DFT results

With vdW-DF, we obtain for ordered Cs0.5K0.5H in R3m (remark: without LO-TO splitting) a highest zone-center phonon frequency of 745 cm⁻¹. With r2SCAN with HSE06 band edges, we obtain for Zn on C's site in 4H-SiC in P63mc (site 2b at 1/3 2/3 0.44, in the growth that favours it most) (remark: further charges may be stable) a formation energy with Fermi level at valence band top (charge -2) of 12.05 eV. With r2SCAN+rVV10, we obtain for CsZn2ScBr8 in R-3 a hole mass (in the ab plane) of 3.4 m_e. Calculations on Cr2MnIrN in Pmm2 with r2SCAN meta-GGA yield a log moment slope with log volume of 1.24 and a hydrostatic bulk modulus of 172 GPa. Calculations on Ba(NH3)2S2 in P-1 with r2SCAN+rVV10 shifted to the HSE06 gap yield a refractive index at long wavelengths of 1.90, an electronic permittivity of 3.63, a refractive index at 589 nm of 1.96, a birefringence at long wavelengths of 0.145, a birefringence at 589 nm of 0.158 and a Abbe number of 24. Calculations on Ba2MnO4 in I4/mmm with r2SCAN meta-GGA yield a shear modulus of 56 GPa and a Young's modulus of 144 GPa. Calculations on Li2La3AmSb2O12 in P1 with r2SCAN meta-GGA yield an electron density of states mass of 7.6 m_e, an effective density of conduction states at 300 K of 5.3e+20 per cm³, a distance to the next conduction band of its spin of 2.60 eV, a distance to the conduction bottom of the other spin of 2.41 eV, a hole density of states mass of 16 m_e and an effective density of valence states at 300 K of 1.7e+21 per cm³. Calculations on CdFeRh4Al2 in P4/mmm with r2SCAN meta-GGA yield a bulk modulus of 200 GPa. Calculations on Ca3PdAl3 in C2/m with r2SCAN meta-GGA yield a resistivity times mean free path along worst axis of 42.1 ×10⁻¹⁶ Ω m². With r2SCAN meta-GGA, we obtain for titanium phosphide in F-43m a formation energy of -0.64 eV per atom. Measurements on TiP (hexagonal, P63/mmc) find a formation enthalpy of -283 kJ/mol (298 K). With r2SCAN meta-GGA, we obtain for BaBi2F8 in C2/m a hole mass (at 24° from c) of 1.2 m_e, a hole mass (along [101]) of 2.0 m_e and a hole mass (along b) of 3.0 m_e. With r2SCAN meta-GGA, we obtain for Si on La's site next to a vacancy of La in hexagonal La2O3 in P-3m1 (remark: the host may rearrange around Si_La–v_La(+1); Si_La–v_La can rearrange into a lower defect; the host may rearrange around v_La(0)) a binding energy (positive if they attract) (Si_La(+1) + v_La(0) → Si_La–v_La(+1)) of 0.61 eV. Calculations on ordered Cd0.25Hg0.75O in Pm ((010) biaxial strain, ε∥ = +2%, ε⊥ = 0) with HSE06+D3(BJ) yield a calculated band gap of 1.50 eV. With r2SCAN+rVV10 with HSE06 band edges, we obtain for a missing Cd atom (v_Cd) in Ag2CdSiTe4 in I-42m (in the growth regime where the defect forms most readily) (remark: further charges may be stable) a formation energy with Fermi level in mid gap of 0.54 eV. Calculations on Ca2Pt7Si12 in P-3 with r2SCAN meta-GGA yield a states at the Fermi level of 0.26 per eV per atom. With r2SCAN+U, we obtain for La4NiCo3O12 in P-1 a bulk over shear modulus of 2.22, a longitudinal sound speed of 6.12 km/s, a transverse sound speed of 3.25 km/s, a mean sound speed of 3.63 km/s, a Debye temperature of 479 K and a minimum lattice thermal conductivity of 1.4 W/(m K).